Task: estimate the r2SCAN+rVV10 result for VAt3 [P63/mcm].
Answer: energy above hull 11 meV/atom, states at Fermi level 0.85 per eV per atom, unenhanced Sommerfeld coefficient 8.04 mJ/(mol K²), density 7.56 g/cm³ and formation energy with spin-orbit coupling -0.372 eV/atom